DFT results

At the r2SCAN+rVV10 level, Hf4ZnN2 (Cmcm, no. 63) shows a total spin moment of 0.00 μB/formula unit.
At the r2SCAN+rVV10 level, Rb2SnTe4 (P21/m) shows a total spin moment of 0.00 μB/formula unit.
According to PBEsol, Co4Pt2Ni (C2/m) (remark: another spin order may be lower) has a total spin moment of 8.2 μB/formula unit.
According to r2SCAN+rVV10, Ba2RhCu (P63/mmc, no. 194) has a total spin moment of 0.00 μB/formula unit.
According to r2SCAN+U, Ca2YMo3O8 (R-3m, no. 166) has a total spin moment of 0.00 μB/formula unit.
According to r2SCAN, HfTi2Ta (P4/mmm, no. 123) has a total spin moment of 0.00 μB/formula unit.
At the MN15 level, ZnNiO2 (Pmmm, no. 47) shows a total spin moment of 0.00 μB/formula unit.
According to r2SCAN, Hf4VZn3 (P4/mmm, no. 123) has a total spin moment of 0.00 μB/formula unit.
According to r2SCAN+U, Ba2CoO4 (Pnma) has a total spin moment of 0.00 μB/formula unit.
According to r2SCAN, SrEr2Mg5 (P4/mmm, no. 123) (remark: 4f moments left out; the magnetic order is undecided) has a total spin moment of 0.71 μB/formula unit.
According to PBE, Lu6V6Cu16Al (I4/mmm) has a total spin moment of 0.00 μB/formula unit.
According to r2SCAN, CuSbBO5 (C2/c, no. 15) has a total spin moment of 0.00 μB/formula unit.